{"compound": "La2MnNbO6", "space_group": "P21/c", "system": "double counting: following, kelvin: 1200", "method": "PBEsol+DMFT at 1200 K", "percentage of magnetic-ion-derived states at the poorer edge of the DMFT gap E_g, reported as 0 if E_g is zero or set by a wide band [%]": 69}
{"compound": "rhombohedral TlPF6", "space_group": "R-3m, no. 166", "method": "r2SCAN0", "net magnetization [μB/atom]": 0.0}